Within DFT (PBEsol), YScAlN$_3$ [I4mm] is found to have a unit-cell volume (Z = 2) of 139.9 Å³ and a volume per atom of 11.65 Å³.